Calculated properties

At the HSE level, thallium selenide (Tl₂Se₅) in No. 12 shows a calculated E_gap of 0.76 eV.

At the DD-RSH-CAM level, Cl₂F₄SrZn₂ in No. 8 shows a calculated E_gap of 8.95 eV.

At the RS-DDH level, Zn2AlPN4 in I-4 shows a calculated E_gap of 4.71 eV.

At the mBJ level, O₅S₂Sm₂Ti₂ in No. 139 (geometry: r2SCAN) (remark: 4f levels left out) shows a calculated E_gap of 1.50 eV. In the lab, it shows a band gap of 2.1 eV.